Calculated properties

KGeH (P21/m) by r2SCAN+rVV10 -> computed minimum direct band gap 0.85 eV
Fe1 Li2 O8 Pd3 (R-3m, No. 166) by r²SCAN -> site-projected magnetic moment of Fe 3.89 μ_B, site-projected magnetic moment of Pd -0.18 μ_B
At2 Cs1 (I4/mmm, No. 139) by r2SCAN+rVV10 shifted to the HSE06 gap -> n_⊥c (λ = 589 nm) 1.94, refractive index for 589 nm light polarised parallel to the c-axis 6.69
Hf3Pd4Bi2Sb2 (I-42m), at 600 K by r²SCAN -> phonon thermal conductivity in the a direction inside one 100 nm grain 1.9 W/(m K), intragrain lattice thermal conductivity along b for a grain size of 100 nm 1.9 W/(m K), grain-interior phonon thermal conductivity parallel to c at 100 nm grain size 1.7 W/(m K)
Cr2 Mg1 Te4 (Fd-3m, No. 227) by r2SCAN+rVV10 -> second-order elastic constant C11 74.2 GPa, second-order elastic constant C12 45.0 GPa, second-order elastic constant C44 28.9 GPa
In1 Nb1 S2 (P-6m2, No. 187) by r²SCAN -> DOS at E_F 0.38 per eV per atom
BaAl2Cl8 (P2/c) by r2SCAN+rVV10 -> mean Bader atomic volume of barium 26.4 Å3, mean Bader atomic volume of aluminum 4.5 Å3, mean Bader atomic volume of chlorine 34.7 Å3
Ba1 O12 Sr3 Zr4 (Pm, No. 6) by r²SCAN -> powder d_eff 0.29 pm/V, maximum second-order NLO coefficient d for co-polarized fundamental and SH waves 0.52 pm/V, Miller coefficient 0.008 pm/V
Bi2 Cu2 In1 O4 Te2 (I4/mmm, No. 139) by r2SCAN+rVV10 -> shortest Bi–O bond length 2.22 Å, shortest In–O bond length 2.33 Å, shortest Cu–Te bond length 2.59 Å
Ca1 Co3 Ga2 (P6/mmm, No. 191) by r²SCAN -> unscreened free-carrier plasma energy ħω_p 3.56 eV, lowest principal unscreened plasma frequency 3.01 eV, first (lowest) plasmon energy 14.71 eV, plasmonic quality factor −ε_1/ε_2 at 633 nm 0.20, absorptance averaged over the solar spectrum in the opaque limit 43 %, luminous transmittance T_lum for a 10 nm thin film 30 %
B3 Ca5 F1 O9 (Cm, No. 8), point defect Si_B, 4b site (0.42, 0.3, 0.05) by r2SCAN with HSE06 band edges -> no-phonon line energy for hole trapping by the defect in charge state -1 4.37 eV, E_rel (h⁺ capture at q = -1) 1.62 eV, mean phonon energy ħω for hole capture at q = -1 74 meV, classical energy barrier for hole capture by multiphonon emission at charge -1 1.17 eV, emission peak energy for radiative hole capture in charge state -1 2.75 eV, emission linewidth at 300 K for hole capture by the -1 charge state 0.86 eV
Rb1 Se2 Y1 (R-3m, No. 166) by r2SCAN+rVV10 -> density 4.57 g/cm3, energy relative to the most stable decomposition products -173 meV atom⁻¹, atomisation energy per atom 4.69 eV per atom
Nb2 O6 Sr1 (P2_1/c, No. 14), point defect H_i, Δμ at the growth limit of lowest defect ΔH_f by r2SCAN with HSE06 band edges (remark: further charges may be stable) -> defect formation energy E^f for a mid-gap Fermi level -0.65 eV
BaLaAgSe3 (Cmcm) by r2SCAN+rVV10 -> CBM effective mass 0.78 m₀
C9H12Cu2N8O3 (P-1, No. 2) by r2SCAN+rVV10 -> computed minimum direct band gap 1.73 eV
Se2 Si1 (I4/mcm, No. 140), point defect Si_Se by r2SCAN+rVV10 with HSE06 band edges (remark: further charges may be stable) -> no-phonon line energy for hole trapping by the defect in charge state -1 1.58 eV, E_rel (h⁺ capture at q = -1) 0.22 eV, mean phonon energy ħω for hole capture at q = -1 47 meV, classical energy barrier for hole capture by multiphonon emission at charge -1 2.11 eV, emission peak energy for radiative hole capture in charge state -1 1.36 eV, emission linewidth at 300 K for hole capture by the -1 charge state 0.28 eV
Ag1 Ba1 Bi1 Te3 (P2_1/m, No. 11) by r2SCAN+rVV10 -> electron effective mass m_n* (density of states) 0.69 m₀, effective conduction band density of states (300 K) 1.5e+19 cm^-3, splitting between the lowest and second-lowest conduction bands 0.26 eV, hole eff. mass 0.93 m₀, valence-band density-of-states effective mass 2.6 m₀, valence-band effective DOS at 300 K 1e+20 cm^-3
C1 Co1 N2 (P6_3/mmc, No. 194), point defect O_i by r²SCAN -> ΔV on adding one O atom 7.1 Å3, net cell magnetic moment change ΔM for one added O atom 0.00 μ_B
Cl7 Cs3 Pb2 (I4/mmm, No. 139) by r2SCAN+rVV10 -> energy separation between the two highest valence bands 0.34 eV
As1 F1 Sr1 Zn1 (P4/nmm, No. 129) by HSE06 with spin–orbit coupling -> Seebeck coefficient S (undoped, DOS scattering, 900 K) -731 uV/K
Au1 Cr1 O2 (R-3m, No. 166) by r²SCAN -> total magnetic moment per atom 0.0 μB/atom
Sc6PtSn2 (P-62m) by r²SCAN -> net spin magnetisation including spin-orbit coupling 3.49 μB per formula unit
Fm-3m SrTe(100) with a Fm-3m K2SnCl6(100) overlayer by r2SCAN+rVV10 -> W_sep 0.251 J/m2, minimum interfacial distance 3.14 Å, interface dipole -1.34 eV
Co1 F5 Mg1 (Immm, No. 71) by r2SCAN+U -> ⟨μ_spin(Co)⟩ including induced moments 4 μ_B